Calculated properties

hybrid DFT (HSE06) run on orthorhombic Ba₂PtF₆ [Cmce, no. 64] finished: calculated minimum direct band gap = 4.66 eV, calculated SOC-corrected band gap = 4.44 eV, calculated E_g^dir (with SOC) = 4.44 eV
mTASK run on monoclinic NaH₃Se₂O₆ [P2₁/c, no. 14], r²SCAN-relaxed geometry finished: calculated minimum direct band gap = 5.91 eV; vs experiment: optical gap = 4.95 eV (α, single crystal, 293 K, optical absorption edge)
hybrid DFT (HSE06) run on monoclinic RbPbAsO₄ [P2₁/m, no. 11] finished: calculated minimum direct band gap = 4.64 eV, calculated SOC-corrected band gap = 4.45 eV
DFT (r2SCAN) run on RuOs3P8 [P2/m] finished: calculated minimum direct band gap = 1.10 eV
hybrid DFT (HSE06) run on Sr3Al2O6 [R-3] finished: calculated minimum direct band gap = 4.93 eV, calculated SOC-corrected band gap = 4.91 eV; vs experiment: Sr3Al2O6 (Pa-3): band gap = 6.3 eV
hybrid DFT (HSE06) run on monoclinic NaAg₂SnF₈ [P2/m, no. 10] finished: calculated minimum direct band gap = 1.22 eV, calculated SOC-corrected band gap = 1.18 eV
r2SCAN+D4 run on rhombohedral Li₄Th₂Bi₂Te₃ [R3̄m, no. 166] finished: calculated minimum direct band gap = 1.68 eV
hybrid DFT (HSE06) run on MgTiPt2Sb2 [I-42d] finished: calculated minimum direct band gap = 1.05 eV, calculated SOC-corrected band gap = 0.99 eV, calculated E_g^dir (with SOC) = 0.99 eV
hybrid DFT (HSE06) run on K3TlCl4 [I4/mmm] finished: calculated minimum direct band gap = 4.43 eV, calculated SOC-corrected band gap = 3.80 eV, calculated E_g^dir (with SOC) = 3.80 eV
GW (G₀W₀@r2SCAN) run on hexagonal YAlCO [P6₃mc, no. 186] finished: calculated minimum direct band gap = 3.40 eV, quasiparticle weight at the valence band maximum = 0.77, spectral weight of the quasiparticle peak at the CBM = 0.80, calculated SOC-corrected band gap = 2.53 eV, calculated E_g^dir (with SOC) = 3.40 eV
hybrid DFT (HSE06) run on Rb3PaTe4 [Cmmm] finished: calculated minimum direct band gap = 1.82 eV, calculated SOC-corrected band gap = 1.32 eV, calculated E_g^dir (with SOC) = 1.62 eV
hybrid DFT (HSE06) run on monoclinic TlPb₂LaS₄ [P2/m, no. 10] finished: calculated minimum direct band gap = 1.21 eV, calculated SOC-corrected band gap = 0.74 eV, calculated E_g^dir (with SOC) = 0.80 eV